First-principles data

r²SCAN+rVV10 gives V$_{3}$Sb (100) on top of Zr (10$\bar{1}$0) an ideal work of separation of 3.93 J/m2, a shortest nearest-neighbor distance across the interface of 2.47 angstrom and a work function of V$_{3}$Sb minus that of Zr of -0.15 eV.
r²SCAN+rVV10 gives FeAl$_{6}$ (111) on top of ZnSiO$_{3}$ (010) (remark: this method failed a lab check: work of separation) an ideal work of separation of 1.34 J/m2.